Computed values

HSE06 with spin-orbit coupling where it matters, at 300 K gives chalcopyrite BeGeAs$_{2}$ a density of states effective mass for electrons m$_{de}$ with the HSE06 hybrid functional of 0.55 m₀.
HSE06 with spin-orbit coupling where it matters, at 300 K predicts that InSn2I5 (I4/mcm) has a density of states effective mass for electrons m$_{de}$ with the HSE06 hybrid functional of 0.89 m₀.